Simulation summary

formula, symmetry, system, method, remark, result
brannerite-type V2MgO6, -, -, r2SCAN+rVV10, -, E_hull 24 meV atom⁻¹; cohesive energy E_c 5.88 eV per atom; mass per unit volume 3.33 g/cc
Au3NbSe2STe, Cm, -, PET-OMat-S+D3(BJ) (machine-learned potential), -, bulk modulus K 31 GPa
Au2RhSc, I4/mmm, -, r2SCAN, -, shear modulus 65.6 GPa; modulus of elasticity in tension 174 GPa; Poisson's ratio ν 0.32; mass per unit volume 13.5 g/cc; bulk modulus 164 GPa; universal anisotropy factor A_U 0.59
PdLa3, Cmcm, "neutral lanthanum-on-palladium antisite defect (La_Pd), 24 atoms per supercell", HSE06, -, DOS within ~0.4 eV of E_F 1.027 states/eV per atom
Mg4Zn3, P6/mmm, -, r2SCAN, -, heat of formation -0.1 eV per atom
a-LaHfOx (La:Hf = 82:18), -, -, r2SCAN+rVV10, a learned potential made the glass, ε_∞ 4.31; ε_static 26.3
SnPt3La2Si4, P-4m2, -, r2SCAN, -, imaginary part of the interband dielectric function at 0.5 eV 65; imaginary part of the interband dielectric function at 0.75 eV 24; imaginary part of the interband dielectric function at 1 eV 19; imaginary part of the interband dielectric function at 1.25 eV 20; imaginary part of the interband dielectric function at 1.5 eV 20; imaginary part of the interband dielectric function at 2 eV 17
Mn4Zn2CN, P-3m1, -, r2SCAN, -, log-log slope of magnetic moment versus volume 0.96; bulk modulus 115 GPa
CuMnF6, R-3, -, PBEsol+DMFT, not the ground state, computed band gap 3.4 eV
Zr2HfSiO8, I-42m, -, rVV10, -, computed band gap 4.1 eV
MnZr3B7, Cmcm, -, r2SCAN, -, heat of formation -0.9 eV per atom
RbRhS2, R-3m, -, r2SCAN, -, Hill shear modulus 39.37 GPa; VRH-averaged elastic modulus E 99.77 GPa; elastic tensor component C11 149.9 GPa; elastic tensor component C12 44.39 GPa; elastic tensor component C13 42.02 GPa